crystal; space group; system; method; remark; result
copper gallium oxide; Pna2_1; electron carriers; r2SCAN + SOC; The undoped crystal's own electrons and holes change the coefficient by 10 μV/K or more up to 10¹⁹ per cm³ at 600 K and up to 10¹⁹ at 900 K, and the second set's often at heavier doping and lower temperature too. Those values hang on the gap, and on giving electrons and holes the same relaxation time. r2SCAN usually makes a gap too narrow. HSE06 gives these bands a gap of 1.53 eV; "Seebeck coefficient at 300 K (doping 1e+18 per cm³) -478 μV/K; Seebeck coefficient at 300 K (doping 1e+19 per cm³) -283 μV/K; Seebeck coefficient at 300 K (doping 1e+20 per cm³) -109 μV/K; Seebeck coefficient at 300 K (doping 1e+21 per cm³) -22 μV/K"
CaTiWO6; P-31c; holes in the valence band; r2SCAN + SOC; -; "Seebeck coefficient at 300 K (doping 1e+18 per cm³) 744 μV/K; Seebeck coefficient at 300 K (doping 1e+19 per cm³) 545 μV/K; Seebeck coefficient at 300 K (doping 1e+20 per cm³) 348 μV/K; Seebeck coefficient at 300 K (doping 1e+21 per cm³) 156 μV/K"
tribarium silicate; P-43m; electron carriers; r2SCAN + SOC; -; "Seebeck coefficient at 300 K (doping 1e+18 per cm³) -386 μV/K; Seebeck coefficient at 300 K (doping 1e+19 per cm³) -197 μV/K; Seebeck coefficient at 300 K (doping 1e+20 per cm³) -60 μV/K"
As8Te9; R-3m; electron carriers; r2SCAN + SOC; The undoped crystal's own electrons and holes change the coefficient by 10 μV/K or more up to 10¹⁹ per cm³ at 300 K, up to 10²⁰ at 600 K and up to 10²⁰ at 900 K, and the second set's often at heavier doping and lower temperature too. Those values hang on the overlap, and on giving electrons and holes the same relaxation time. r2SCAN can close a real gap. HSE06 gives these bands no gap; "Seebeck coefficient at 300 K (doping 1e+18 per cm³) -27 μV/K; Seebeck coefficient at 300 K (doping 1e+19 per cm³) -60 μV/K; Seebeck coefficient at 300 K (doping 1e+20 per cm³) -96 μV/K"